[DFT (r2SCAN)] Y2Pd3Ge2 (space group C2/m): real relative permittivity (n² − k²) at 633 nm = -0.87, ε_2 at 633 nm = 16
[r2SCAN+rVV10] Fr4CuSb2Cl12 (space group C2/m): EFG V_zz (Cu) = -6.66 ×10²¹ V/m², Cu quadrupolar asymmetry parameter η_Q = 0.00, magnitude of the Cu quadrupole coupling constant = 35.4 MHz, Cu NQR frequency ν_NQR (highest line) = 17.7 MHz, EFG V_zz (Sb) = -7.19 ×10²¹ V/m², Sb quadrupolar asymmetry parameter η_Q = 0.38
[DFT (r2SCAN)] Sc6SnP2Se3 (space group C2/m): orbital-resolved DOS at E_F for Sc 3d (eV⁻¹ per Sc atom) = 0.62, orbital-resolved DOS at E_F for Sn 5s (eV⁻¹ per Sn atom) = 0.004, orbital-resolved DOS at E_F for Sn 5p (eV⁻¹ per Sn atom) = 0.25, orbital-resolved DOS at E_F for P 3p (eV⁻¹ per P atom) = 0.049, orbital-resolved DOS at E_F for Se 4p (eV⁻¹ per Se atom) = 0.070
[DFT (r2SCAN)] CaTiIr2Al (space group I-4m2): unscreened free-electron (Drude) plasma energy = 3.38 eV, smallest principal value of unscreened ħω_p = 3.33 eV, lowest plasmon energy ħω_pl = 14.75 eV, total solar absorptance of an opaque surface = 48 %, daylight transmittance of a 10 nm film = 26 %, width of the photon-energy range with hyperbolic dispersion = 0.00 eV
[PBEsol+DMFT] Ni5CuP (space group P4/mmm), lattice fixed to that of Pt5CuP: max. long-lived d moment (PM state) = 0.729 Bohr magnetons, maximum short-time (τ = 0) d-shell moment = 1.048 Bohr magnetons
[r2SCAN+rVV10] GaSnI2Cl (space group Cmcm): mean Bader charge on gallium atoms = 0.66 e, mean Bader charge on tin atoms = 1.10 e, mean Bader charge on iodine atoms = -0.52 e, mean Bader charge on chlorine atoms = -0.71 e
[hybrid DFT (HSE06)] CdInBr3 (space group Pnma): electronic contribution to the dielectric constant = 4.79, index of refraction (n) = 2.19, double refraction = 0.021, reflectivity below the band gap = 0.139, α_el = 19.6 Å³ per formula unit
[DFT (r2SCAN)] Zr2SiN4 (space group Cmmm): formation energy = -1.53 eV atom⁻¹
[MACE-MPA-0 (machine-learned potential)] Al4Ni3Ag (space group P-4m2): bulk modulus = 128 GPa
[DFT (r2SCAN)] Rh2ZnAl (space group P4/mmm): unscreened free-electron (Drude) plasma energy = 6.04 eV, smallest principal value of unscreened ħω_p = 5.73 eV, lowest plasmon energy ħω_pl = 19.40 eV, −Re(ε)/Im(ε) at a wavelength of 633 nm = 0.04, total solar absorptance of an opaque surface = 42 %, daylight transmittance of a 10 nm film = 30 %
[DFT (r2SCAN)] SrZnCr2O8 (space group R-3): EFG V_zz (Sr) = -0.79 ×10²¹ V/m², Sr quadrupolar asymmetry parameter η_Q = 0.00, magnitude of the Sr quadrupole coupling constant = 5.84 MHz, Sr NQR frequency ν_NQR (highest line) = 0.973 MHz, EFG V_zz (Zn) = -0.61 ×10²¹ V/m², Zn quadrupolar asymmetry parameter η_Q = 0.00
[DFT (r2SCAN)] LaAcCuS4 (space group P21/m): spectral position of the reflectivity minimum = 630 nm, reflectance at the dip = 20 %
[DFT (r2SCAN)] Hf2RuRh (space group Fm-3m): electrical resistivity at 300 K = 21.9 μΩ-cm
[hybrid DFT (HSE06)] cubic dysprosium(III) oxide, substitutional arsenic impurity at the oxygen site (AsO) (remark: further charges may be stable; 4f levels left out): (3+/+) transition level above the valence band = 2.08 eV, (3+/+) transition level below the conduction band = 3.40 eV, (+/−) transition level above the valence band = 3.44 eV, (+/−) transition level below the conduction band = 2.05 eV
[r2SCAN+rVV10] NaLi2TlI4 (space group I-42m): EFG V_zz (Na) = -0.69 ×10²¹ V/m², Na quadrupolar asymmetry parameter η_Q = 0.00, magnitude of the Na quadrupole coupling constant = 1.73 MHz, Na NQR frequency ν_NQR (highest line) = 0.866 MHz, EFG V_zz (Li) = 0.039 ×10²¹ V/m², Li quadrupolar asymmetry parameter η_Q = 0.00
[DFT (r2SCAN)] NbCoNi2 (space group Amm2): Nb 4d orbital occupancy per atom = 4.4, barycentre of the filled part of the Nb 4d band referenced to the Fermi energy = -3.40 eV, Co 3d orbital occupancy per atom = 7.9, barycentre of the filled part of the Co 3d band referenced to the Fermi energy = -2.19 eV, Ni 3d orbital occupancy per atom = 8.8, barycentre of the filled part of the Ni 3d band referenced to the Fermi energy = -2.51 eV